Simulation summary

Sr2Hf7O16 (R-3) | DFT (r2SCAN) | lattice contribution to the thermal conductivity at 300 K, maximized over direction (Boltzmann equation, r2SCAN functional): 6.62 W/m·K
antifluorite Li2O | DFT (r2SCAN) | lattice contribution to the thermal conductivity at 300 K, maximized over direction (Boltzmann equation, r2SCAN functional): 22.40 W/m·K